Q: What does optB86b-vdW give for BiPO4 (Cmcm)?
A: The cell volume (24 atoms) is 320.3 Å³ and the volume per atom is 13.34 Å³.